| formula | symmetry | system | functional | result |
|---|---|---|---|---|
| Sc3CuO | #63 | +2% uniaxial strain along [100] | DFT (r2SCAN) | longest distance from Sc to its first shell of neighbours 2.281 Å; mean transverse strain -0.556 % |
| Sc3AsSeS | Imm2 | - | DFT (r2SCAN) | longest distance from Sc to its first shell of neighbours 2.792 Å |
| YScO3 | Pnma | -3% uniaxial strain along [001] | DFT (r2SCAN) | longest distance from Sc to its first shell of neighbours 2.141 Å; mean transverse strain 0.952 % |